At the DFT (PBE) level, MgAuGa (P-62m) shows a crystallographic density D<sub>x</sub> of 8.78 g/cc, an energy above the convex hull of competing phases of -35 meV/atom, an E<sub>coh</sub> of 2.83 eV per atom and a D(E<sub>F</sub>) of 0.30 per eV per atom. At the r2SCAN meta-GGA level, TbRhTl (P-62m) shows a crystallographic density D<sub>x</sub> of 11.97 g/cc, an energy above the convex hull of competing phases of -20 meV/atom and a D(E<sub>F</sub>) of 0.57 per eV per atom. According to r2SCAN meta-GGA, BaIrP (P2<sub>1</sub>3) has a mean atomic volume of 23 Å^3/atom. According to DFT-LDA, Ba<sub>2</sub>ZrTiO<sub>6</sub> (Amm2) (uniaxial strain ε = -1% along [100]) has a hole conductivity effective mass (directional harmonic mean) of 1.360 m₀. According to r2SCAN+rVV10, LiLuTe<sub>2</sub> (R-3m) has a crystallographic density D<sub>x</sub> of 6.63 g/cc, an energy above the convex hull of competing phases of 7 meV/atom and an E<sub>coh</sub> of 4.25 eV per atom. At the r2SCAN meta-GGA level, Ir2BeGa (Fm-3m) shows a crystallographic density D<sub>x</sub> of 15.48 g/cc, an energy above the convex hull of competing phases of 10 meV/atom, an E<sub>coh</sub> of 5.75 eV per atom and a D(E<sub>F</sub>) of 0.19 per eV per atom. According to r2SCAN+rVV10, ZrSnSe<sub>3</sub> (P3m1) has a ΔE<sub>f</sub> of -1.1 eV per atom. According to r2SCAN meta-GGA, Ni4SnGe3 (Pmn21) has an energy above the convex hull of competing phases of 23 meV/atom and a D(E<sub>F</sub>) of 0.29 per eV per atom.